## strontium magnesium rhodium arsenide Sr2MgRh4As3 (#115)
DFT-r2SCAN results
distance to the convex hull: 41 meV per atom
cohesive energy of the solid: 4.38 eV/atom
DOS at E_F: 0.59 per eV per atom
γ_band: 13.8 mJ/(mol K²)
crystallographic density D_x: 7.41 g/cc

## Br1 H1 Te1 U1 (#160)
r²SCAN+rVV10 results
distance to the convex hull: 27 meV per atom
cohesive energy of the solid: 4.15 eV/atom
DOS at E_F: 0.06 per eV per atom
γ_band: 0.60 mJ/(mol K²)
crystallographic density D_x: 7.64 g/cc
energy of formation including the spin-orbit interaction: -1.068 eV/atom

## Zr6Zn5Al intermetallic (#71)
DFT-r2SCAN results
distance to the convex hull: 34 meV per atom
cohesive energy of the solid: 4.09 eV/atom
DOS at E_F: 0.54 per eV per atom
γ_band: 15.1 mJ/(mol K²)
crystallographic density D_x: 6.73 g/cc

## La6NiPt2 intermetallic (#14)
DFT-r2SCAN results
distance to the convex hull: 39 meV per atom
cohesive energy of the solid: 5.05 eV/atom
DOS at E_F: 0.92 per eV per atom
γ_band: 19.44 mJ/(mol K²)
crystallographic density D_x: 7.74 g/cc
energy of formation including the spin-orbit interaction: -0.637 eV/atom

## lanthanum manganese germanide La2MnGe3 (#69)
DFT-r2SCAN results
distance to the convex hull: 58 meV per atom
cohesive energy of the solid: 4.52 eV/atom
DOS at E_F: 0.44 per eV per atom
γ_band: 6.18 mJ/(mol K²)
crystallographic density D_x: 6.49 g/cc

## Ag3 Br2 F6 Ti1 (#12)
DFT-r2SCAN results
distance to the convex hull: 13 meV per atom
cohesive energy of the solid: 3.79 eV/atom
DOS at E_F: 0.41 per eV per atom
γ_band: 11.6 mJ/(mol K²)
crystallographic density D_x: 5.18 g/cc

## potassium thorium protactinium oxide K4ThPa3O12 (#229)
DFT-r2SCAN results
distance to the convex hull: 62 meV per atom
cohesive energy of the solid: 6.35 eV/atom
DOS at E_F: 0.38 per eV per atom
γ_band: 18.0 mJ/(mol K²)
crystallographic density D_x: 6.25 g/cc
energy of formation including the spin-orbit interaction: -3.254 eV/atom

## Li6CuF12 (R-3)
DFT-r2SCAN results
distance to the convex hull: 112 meV per atom
cohesive energy of the solid: 3.52 eV/atom
DOS at E_F: 0.59 per eV per atom
γ_band: 26.4 mJ/(mol K²)
crystallographic density D_x: 2.93 g/cc